First-principles data

At the PBEsol level, LaMg3P3 (P63/mmc, #194) shows a conventional cell volume (14 atoms) of 323.4 Å³ and a volume per atom of 23.10 Å³.
At the LDA level, Mg2ScCu (P4mm) shows a cell volume of 73.48 Å³ and a number of formula units Z of 1.